Simulation summary

MoV2Ti (Fm-3m) was studied in DFT (r2SCAN), where its volume of the conventional unit cell (Z = 4) equals 233.7 Å³.
CuAg2Co9 (Pm) was studied in DFT (PBEsol), where its volume of the unit cell equals 138.8 Å³ and its number of atoms in the cell equals 12.
ReWS3Te (P3m1) was studied in PBE+D3(BJ), where its unit-cell volume equals 114.3 Å³, its number of formula units Z equals 1 and its volume per atom equals 19.05 Å³.
Within DFT (r2SCAN), Co3Ti15N11 (P4/mmm) is found to have a volume of the unit cell (Z = 1) of 306.5 Å³.